NiSi on Si(111), with interfacial S by r2SCAN meta-GGA → specific interfacial energy 0.95 J/m^2
ScAg on Ge(001) by r2SCAN meta-GGA → specific interfacial energy -1.05 J/m^2
PdPb₂ on Si(001) by r2SCAN meta-GGA → specific interfacial energy 0.54 J/m^2
RuSb on ZnO(0001) by r2SCAN meta-GGA → specific interfacial energy 1.08 J/m^2
IrO2 on InP(110) by r2SCAN meta-GGA → specific interfacial energy -3.24 J/m^2
Pd₃Pb on AlGaN₂(0001) by r2SCAN meta-GGA → specific interfacial energy 1.34 J/m^2
V₃Pt on ZnS(110) by r2SCAN meta-GGA → specific interfacial energy 0.65 J/m^2
CoSi on CdS(0001) by r2SCAN meta-GGA → specific interfacial energy 1.70 J/m^2
PdSn₄ on ZnO(101̄0) by r2SCAN meta-GGA → specific interfacial energy 0.06 J/m^2
TaC on SiGe(001) by r2SCAN meta-GGA → specific interfacial energy 1.31 J/m^2
LaTe on Cd2SeTe(001) by r2SCAN meta-GGA → specific interfacial energy -0.51 J/m^2
Ti₂Cu₃ on AlAs(110) by r2SCAN meta-GGA → specific interfacial energy 0.51 J/m^2
Mg5Ga2 on 4H-SiC(0001) by r2SCAN meta-GGA → specific interfacial energy 1.33 J/m^2
TaGe₂ on InP(001) by r2SCAN meta-GGA → specific interfacial energy 1.05 J/m^2
Pt₂Si on Si(110) by r2SCAN meta-GGA → specific interfacial energy 0.602 J/m^2
ReSi on Si(110), with interfacial Ga by r2SCAN meta-GGA → specific interfacial energy 1.28 J/m^2